MoSTe (space group F-43m) by GGA-PBEsol → volume of the unit cell 1043 Å³, number of atoms in the cell 48
KIrTe2 (space group P-3m1, no. 164) by r²SCANh → volume of the unit cell (4 atoms) 112.2 Å³
FeMn (space group Pm-3m) by CHGNet 0.3.0 (machine-learned potential) → volume of the unit cell (2 atoms) 21.80 Å³, volume per atom 10.90 Å³
alpha-titanium (space group P6_3/mmc, no. 194) by r2SCAN meta-GGA → volume of the unit cell 34.60 Å³, number of atoms in the cell 2
Y3C2 (space group P-3m1, no. 164) by PET-MAD-S 1.6 (machine-learned potential) → volume of the unit cell 105.2 Å³, number of atoms in the cell 5
ErPt5 (space group P6/mmm, no. 191) by r2SCAN meta-GGA → volume of the unit cell (6 atoms) 107.9 Å³, volume per atom 17.98 Å³
C16H4Cl4N4 (space group P-1, no. 2) by rVV10 → volume of the unit cell 347.1 Å³, number of atoms in the cell 28, volume per atom 12.40 Å³
Li3CdZn2Sb3 (space group Imm2, no. 44) by r2SCAN meta-GGA → volume of the unit cell 403.2 Å³, number of atoms in the cell 18, volume per atom 22.40 Å³
AuAgCo2In2 (space group P3m1, no. 156) by PET-OMat-S (machine-learned potential) → volume of the unit cell (Z = 1) 99.11 Å³
InAl5P6 (space group Cm) by GGA-PBE → volume of the unit cell (24 atoms) 520.4 Å³, volume per atom 21.68 Å³
La4GeAsSe2 (space group P2/m) by r²SCAN+rVV10 → volume of the unit cell 234.2 Å³, number of formula units Z 1
rhombohedral lead zirconate (space group R3c, no. 161) by r2SCAN meta-GGA → volume of the unit cell (hexagonal axes) 437.1 Å³, number of formula units Z 6
MgNi6Si4 (space group P-6m2, no. 187) by r2SCAN meta-GGA → volume of the unit cell (11 atoms) 132.3 Å³
Ge3Sn (space group P6_3mc, no. 186) by PET-OMat-S (machine-learned potential) → volume of the unit cell 216.6 Å³, number of formula units Z 2
ZrPd5Au6 (space group Immm) by r2SCAN meta-GGA → volume of the unit cell 397.7 Å³, number of atoms in the cell 24
LiBiSiO5 (space group Cc, no. 9) by r2SCAN meta-GGA → volume of the unit cell 407.7 Å³, number of atoms in the cell 32
CrVO4-type vanadium(III) phosphate by r²SCAN+U → volume of the unit cell (24 atoms) 258.2 Å³
TiNbO4 (space group Cmmm, no. 65) by PET-OMat-S (machine-learned potential) → volume of the unit cell (12 atoms) 138.0 Å³
BaFeSb2 (space group P4/nmm, no. 129) by GGA-PBE → volume of the unit cell 234.2 Å³, number of atoms in the cell 8
SnMo2O8 (space group P2/c, no. 13) by HSE06 hybrid DFT → volume of the unit cell 269.9 Å³, number of atoms in the cell 22
BaCu2SiSe4 (space group Ama2, no. 40) by HSEsol → volume of the unit cell (Z = 4) 767.0 Å³, volume per atom 23.97 Å³
Nb3MnFe2 (space group P4/mmm, no. 123) by SevenNet-l3i5 (machine-learned potential) → volume of the unit cell (Z = 1) 85.46 Å³
magnesium oxide by r2SCAN meta-GGA → volume of the unit cell 73.82 Å³, number of atoms in the cell 8
K2SiSeS2 (space group C2/m, no. 12) by r²SCAN+rVV10 → volume of the unit cell 669.1 Å³, number of atoms in the cell 24, volume per atom 27.88 Å³